Simulation summary

Compound & Space group & Method & Density of states within about 0.4 eV of the Fermi level [states/eV per atom] \\
\hline
Sc$_{4}$Ti$_{4}$Si$_{3}$Ge & I4mm & DFT-LDA & 0.942 \\